Simulation summary

a learned potential, on a structure that the potential relaxed and DFT didn't run on Au2Zn3 (space group P-3m1, trigonal) finished: mean atomic volume of the structure optimised with a machine-learned potential and not with DFT = 16.99 Å^3/atom, ΔE_f with both energy and relaxation from an ML potential instead of DFT = -0.215 eV/atom, MLIP energy above competing phases (MLIP-relaxed structure, no DFT relaxation) = 30 meV/atom
optPBE-vdW run on Cu4ZnZr (space group F-43m, cubic), point defect Zr_{Cu}^0, 24-atom supercell, referenced to the pure elements finished: formation energy = 1.8 eV
HSE06+SOC run on O6ScY3 (space group Ia-3, cubic), conduction electrons finished: Seebeck coefficient S at T = 900 K and doping concentration 1e+18 cm⁻³ = -582 uV/K, Seebeck coefficient S at T = 900 K and doping concentration 1e+19 cm⁻³ = -385 uV/K, Seebeck coefficient S at T = 900 K and doping concentration 1e+20 cm⁻³ = -197 uV/K, Seebeck coefficient S at T = 900 K and doping concentration 1e+21 cm⁻³ = -56 uV/K
r2SCAN+rVV10 run on BaS5Si2 (space group Fd-3m, cubic) finished: average Bader volume of Ba = 28.0 Å3, average Bader volume of Si = 5.6 Å3, average Bader volume of S = 31.9 Å3
r2SCAN+rVV10 run on Bi4GeTe6S (space group P-3m1) finished: magnitude of the S quadrupole coupling constant = 0.577 MHz, frequency of the uppermost S NQR line = 0.289 MHz
rVV10 run on Mn3Te4 (space group R-3m, rhombohedral) finished: softest optical mode frequency at q = 0 (negative if unstable) = 35.29 cm-1
r2SCAN+U run on γ-HMnO2 (space group P2_1/c, monoclinic) finished: phonon free energy at 50 K = 129 meV/atom, phonon free energy at 100 K = 129 meV/atom, phonon free energy at 200 K = 124 meV/atom, phonon free energy at 298 K = 113 meV/atom, phonon free energy at 600 K = 52 meV/atom, phonon free energy at 1000 K = -76 meV/atom
r2SCAN run on Fe2Ge2Yb (space group I4/mmm, tetragonal) finished: ε′(633 nm) = 0.89, ε_2 at 633 nm = 16
r2SCAN+U run on Mn3O6Rb (space group C2/m, monoclinic) finished: cell volume per atom = 15 Å^3/atom
r2SCAN run on Ba2Cu2Mg (space group P4/mbm, tetragonal) (remark: elastically unstable) finished: stiffness matrix element C11 = 20.2 GPa, stiffness matrix element C12 = 29.3 GPa, stiffness matrix element C13 = 20.5 GPa, stiffness matrix element C33 = 42.5 GPa, stiffness matrix element C44 = 17.7 GPa, stiffness matrix element C66 = 18.5 GPa
r2SCAN run on BaSrF4 (space group P4/mmm), at 300 K finished: κ_L ∥ a (within one 100 nm grain) = 4.1 W m-1 K-1, intragranular κ_lat along the b axis (grain size 100 nm) = 4.1 W m-1 K-1, lattice thermal conductivity κ_L of an individual 100 nm crystallite along the c axis = 3.2 W m-1 K-1
r2SCAN run on Y8Ge3Se4S (space group R-3m) finished: Y 4d PDOS at E_F (states/eV/Y atom) = 0.36, Ge 4s PDOS at E_F (states/eV/Ge atom) = 0.001, Ge 4p PDOS at E_F (states/eV/Ge atom) = 0.093, Se 4p PDOS at E_F (states/eV/Se atom) = 0.050, S 3p PDOS at E_F (states/eV/S atom) = 0.038